formula, space group, method, r2SCAN resistivity of a square wire of width 8 nm at 300 K [uOhm cm]
Cu3SiSe4, I-42m, r2SCAN meta-GGA, 72.4
TaNb6Al, R-3m, r2SCAN meta-GGA, 48.7
Zr3AlN, Cmcm, r2SCAN meta-GGA, 21.6